Simulation summary

* Ge₅Sn₃ (P4̄3m): DFT (r2SCAN) unit cell volume 218.1 Å³, number of formula units Z 1
* CdHgSSe (P3m1): DFT (LDA) unit cell volume 103.7 Å³, number of formula units Z 1
* AlF₅Mg (C2/c): DFT (r2SCAN) unit cell volume (Z = 4) 313.0 Å³
* K2Li2HfS4 (C2/m): HISS unit cell volume 383.2 Å³, number of formula units Z 2, volume per atom 21.29 Å³
* Au₅CuSc₆ (Cmmm): DFT (r2SCAN) unit cell volume 457.0 Å³, number of atoms in the cell 24
* ZrPd2Al3 (P6/mmm): DFT (r2SCAN) unit cell volume (6 atoms) 98.46 Å³
* In₂SnTe (I4̄2d): DFT-PBEsol unit cell volume 573.6 Å³, number of atoms in the cell 16, volume per atom 35.85 Å³
* hexagonal vanadium diboride: DFT-PBEsol unit cell volume 22.99 Å³, number of formula units Z 1
* LaRh2SiAs (I4mm): DFT (r2SCAN) unit cell volume (10 atoms) 179.6 Å³, volume per atom 17.96 Å³
* EuIn₄ (C2/m): DFT (r2SCAN) unit cell volume 557.0 Å³, number of atoms in the cell 20
* NbRu₂Ta₂W (Cmmm): optPBE-vdW unit cell volume 197.0 Å³, number of formula units Z 2, volume per atom 16.42 Å³
* BaCdPF (P4/nmm): DFT (r2SCAN) unit cell volume (8 atoms) 180.1 Å³